DFT results

Mg1 Sb2 Sr2 (Cmc2_1), point defect Sr_i, at the chemical potential limit most favorable to the defect | r2SCAN+rVV10 with HSE06 band edges | defect formation energy ΔH_D,q (q = +2, E_F = E_V) -0.64 eV | defect formation energy ΔH_D,q (q = +1, E_F = E_V) 0.64 eV | defect formation energy ΔH_D,q (q = 0, E_F = E_V) 1.98 eV
ferroelectric orthorhombic ZrO2, point defect Ni_Zr, at the chemical potential limit most favorable to the defect | r2SCAN with HSE06 band edges (remark: further charges may be stable) | defect formation energy ΔH_D,q (q = -4, E_F = E_V) 15.90 eV